Calculated properties

Calculations on a nitrogen vacancy in rhombohedral PtO2N2 (R-3m, No. 166) with r2SCAN+rVV10 with HSE06 band edges yield an emission FWHM at room temperature for hole capture in charge state -1 of 0.34 eV.

Calculations on Cs2Be2AsP (Cm) with r2SCAN+rVV10 shifted to the HSE06 gap yield a theoretical absorption onset relative to the band gap of 0.43 eV, a photon energy hν at the 10 per micron onset of direct absorption of 2.83 eV, an α_dir(589 nm) of 0.00 per μm and a limiting efficiency of a 0.5-micrometre-thick solar cell based on the direct absorption spectrum of 7.8 %.

With SevenNet-l3i5 (machine-learned potential), we obtain for Fe2Ni3Pd (P4/mmm) (remark: without LO-TO splitting) a maximum zone-center phonon frequency (no LO-TO splitting) of 324 cm⁻¹.

With r²SCAN, we obtain for monoclinic ordered MgSnSe1.5Te0.5 (Cm, No. 8) a lowest optical phonon frequency at Γ (imaginary shown as negative) of 38.21 cm⁻¹.

Calculations on tetragonal La2TiRh4Sb3 (P-4m2, No. 115) with r²SCAN yield an absolute value of the nuclear quadrupole coupling constant of titanium of 7.06 MHz and a Ti NQR frequency ν_NQR (highest line) of 1.51 MHz.

Calculations on triclinic BaSr2Si3O9 (P-1, No. 2) (calculated at 300 K) with r²SCAN yield a lattice contribution to the thermal conductivity along a within one grain of size 100 nm of 1.2 W m⁻¹ K⁻¹, a b-axis lattice thermal conductivity of a single 100 nm grain of 1.2 W m⁻¹ K⁻¹ and a c-axis lattice thermal conductivity of a single 100 nm grain of 1.2 W m⁻¹ K⁻¹.

With r²SCAN, we obtain for monoclinic Ti4TaRu (C2/m, No. 12) a mean density of states in a window of roughly ±0.4 eV centred on E_F of 1.070 states/eV per atom.

Calculations on Hf on Al's site next to interstitial H in θ-Al2O3 (C2/m) with HSE yield a binding energy of the complex (energy released on pairing) for Fermi level at the valence band maximum of -0.55 eV, a binding energy of the complex (energy released on pairing) for Fermi level in the middle of the gap of -0.55 eV, a binding energy of the complex (energy released on pairing) for Fermi level at the conduction band minimum of 0.10 eV and a binding energy of the complex (energy released on pairing) for neutral defects of 3.66 eV.

With r2SCAN+U+rVV10, we obtain for trigonal KAgMoCl6 (P-31c, No. 163) a number of 3p electrons per potassium atom in filled states of 6.0, an occupied K 3p band centre relative to the VBM of -12.24 eV, a number of 4d electrons per silver atom in filled states of 9.9, an occupied Ag 4d band centre relative to the VBM of -1.66 eV, a number of 4d electrons per molybdenum atom in filled states of 4.4 and a number of 3p electrons per chlorine atom in filled states of 5.5.

With GGA-PBEsol, we obtain for rhombohedral CsOsF6 (R-3m, No. 166) (-0.5% uniaxial strain parallel to [1-100]) (remark: doubtful) a hole eff. mass (directional harmonic avg.) of 8.881 mₑ.

With r²SCAN, we obtain for monoclinic K2VOF5 (Cm, No. 8) a m*_DOS (electrons) of 41 mₑ, an effective density of states for electrons at room temperature of 6.6e+21 cm⁻³, an energy offset of the second conduction band from the first of 0.91 eV, a density of states effective mass of holes of 35 mₑ, a N_v at room temperature of 5.2e+21 cm⁻³ and an energy separation between the two highest valence bands of 0.01 eV.

Calculations on a neutral aluminum antisite on the nickel site in rhombohedral CoNi2CuAl4 (R-3m, No. 166) (32-atom supercell, referenced to the pure elements) with HSE (remark: doubtful: it includes the strain energy of another functional's geometry) yield a formation energy of 2.32 eV.

Calculations on cubic LuRu2 (Fd-3m, No. 227) with GGA-PBEsol (remark: without LO-TO splitting) yield a maximum zone-center phonon frequency (no LO-TO splitting) of 281 cm⁻¹.

Calculations on trigonal ScTc2O8Cl (P-3m1, No. 164) with HSE yield a theoretical energy gap of 2.85 eV.

With r²SCAN, we obtain for monoclinic Li3Cr2ZrS6 (C2/m, No. 12) an average QTAIM atomic volume of Li of 3.6 Å³, an average QTAIM atomic volume of Cr of 10.3 Å³, an average QTAIM atomic volume of Zr of 12.2 Å³ and an average QTAIM atomic volume of S of 26.5 Å³.

Calculations on triclinic LaNiO2(O2) (P-1, No. 2) with HSE yield a theoretical energy gap of 2.44 eV.